With r2SCAN, we obtain for ThScSn [P63/mmc] a volume of the conventional unit cell (6 atoms) of 156.1 Å³ and a volume per atom of 26.02 Å³.

With r2SCAN, we obtain for Ca5CdSn3 [No. 63] a unit cell volume of 1075 Å³, a number of atoms in the cell of 36 and a volume per atom of 29.85 Å³.

Calculations on ordered W0.5Mo0.5Se2 [No. 164] with PBE+D3(BJ) yield a volume of the conventional unit cell (12 atoms) of 236.9 Å³.

With PBEsol, we obtain for TaRu3In2 [P4/mmm] a unit cell volume of 95.58 Å³ and a number of formula units Z of 1.

Calculations on BaCa2Zn2In2 [No. 166] with PET-MAD-S 1.6 (machine-learned potential) yield a conventional cell volume (hexagonal axes) of 628.7 Å³ and a number of formula units Z of 3.

With PBEsol, we obtain for CoIr2Si4 [No. 12] a cell volume V of 189.5 Å³, a number of atoms in the cell of 14 and a volume per atom of 13.54 Å³.

Calculations on BaAuC6 [Immm] with r²SCAN+rVV10 yield a unit cell volume of 1970 Å³ and a number of formula units Z of 16.

Calculations on Sr2ScRuO6 [No. 12] with r2SCAN yield a cell volume V of 253.4 Å³ and a number of formula units Z of 2.

With MACE-MPA-0 (machine-learned potential), we obtain for Ag3Sb2 [No. 72] a unit cell volume (Z = 4) of 474.4 Å³ and a volume per atom of 23.72 Å³.

With r²SCAN+SOC, we obtain for Sr2Ru4Ge2AsP [Amm2] a cell volume of 377.4 Å³, a number of formula units Z of 2 and a volume per atom of 18.87 Å³.

With r2SCAN, we obtain for Ba2Au3Pb4As [No. 115] a unit cell volume of 290.6 Å³ and a number of formula units Z of 1.

With r2SCAN, we obtain for In2Ge3N4 [No. 166] a cell volume V (hexagonal axes) of 396.9 Å³ and a number of formula units Z of 3.

With PBEsol, we obtain for CaZnO2 [No. 187] a cell volume (4 atoms) of 55.17 Å³ and a volume per atom of 13.79 Å³.

Calculations on Ca(OH)Cl·5H2O [P1] with r²SCAN+D3 yield a unit-cell volume of 189.4 Å³, a number of atoms in the cell of 19 and a volume per atom of 9.970 Å³.

With PET-MAD-S 1.6 (machine-learned potential), we obtain for Ti4SiGeW2C8 [No. 8] a unit cell volume (32 atoms) of 402.5 Å³.

With HSE06, we obtain for BaCa2Mg [No. 123] a unit cell volume (4 atoms) of 172.4 Å³.